DFT results

formula & symmetry & theory & result \\
\hline
YPd2GeSi & P4/nmm & r²SCAN & unit cell volume 177.2 Å³; number of atoms in the cell 10 \\
Ga$_5$AlN$_6$ & No. 8 & GFN1-xTB (tight binding) & volume of the unit cell 308.4 Å³; number of formula units Z 2 \\
LaTi2B2 & I4/mmm & GGA-PBEsol & cell volume (Z = 2) 161.0 Å³; volume per atom 16.10 Å³ \\
CuIn$_2$Al$_2$F$_{15}$ & No. 14 & r2SCAN+rVV10 & volume of the conventional unit cell 954.4 Å³; number of atoms in the cell 80 \\